compound & symmetry & theory & result \\
\hline
C18H15AgN4O4 & P-1 & r²SCAN+rVV10 & electrons per atom (filled shells, N 2p) 3.4; band centre from the valence band top (filled shells, N 2p) -5.63 eV; electrons per atom (filled shells, H 1s) 0.7; band centre from the valence band top (filled shells, H 1s) -6.43 eV \\
Nb₄B₃C₂ & Cmcm & r2SCAN & electrons per atom (filled shells, Nb 4d) 4.0; electrons per atom (filled shells, B 2p) 2.4; electrons per atom (filled shells, C 2p) 3.2; band centre from the Fermi level (filled shells, C 2p) -4.54 eV \\